{"formula": "Na2NpSe3", "sg": "#12", "case": "gap: HSE06, wavelength: 248, thickness: 500", "xc": "an independent-particle absorption spectrum (r2SCAN+rVV10, shifted to HSE06's gap)", "calculated optical absorption edge minus bandgap [eV]": 0.11, "index of refraction n for 248 nm light": 2.42, "refractive-index anisotropy at 248 nm": 0.286}
{"formula": "YAlCO", "sg": "#186", "xc": "an independent-particle absorption spectrum (r2SCAN, shifted to HSE06's gap)", "calculated optical absorption edge minus bandgap [eV]": 0.92, "refractive-index anisotropy at 589 nm": 0.287, "index of refraction n for 589 nm light": 2.68}
{"formula": "FeO (iron monoxide)", "sg": "#15", "case": "gap: HSE06, wavelength: 496, thickness: 200", "experimental value": "FeO (Fm-3m): refractive index 2.32 (at 589 nm, approximate value)", "xc": "an independent-particle absorption spectrum (r2SCAN+U, shifted to HSE06's gap)", "calculated optical absorption edge minus bandgap [eV]": 1.16, "index of refraction n for 496 nm light": 2.31, "refractive-index anisotropy at 496 nm": 0.087}
{"formula": "PbTi2O6", "sg": "#60", "xc": "an independent-particle absorption spectrum (r2SCAN, shifted to HSE06's gap)", "calculated optical absorption edge minus bandgap [eV]": 0.19, "refractive-index anisotropy at 589 nm": 0.129, "index of refraction n for 589 nm light": 2.50}
{"formula": "In6Ga4Te25", "sg": "I-4", "xc": "an independent-particle absorption spectrum (r2SCAN+rVV10, shifted to HSE06's gap)", "calculated optical absorption edge minus bandgap [eV]": 0.05}
{"formula": "Ca2FeOsO6", "sg": "#8", "case": "gap: own, wavelength: 589, thickness: 50", "xc": "r2SCAN+U", "calculated optical absorption edge minus bandgap [eV]": 0.08, "calculated Kane parameter Ep for the transition across the lowest direct bandgap [eV]": 0.09, "index of refraction n for 589 nm light": 2.20, "refractive-index anisotropy at 589 nm": 0.226}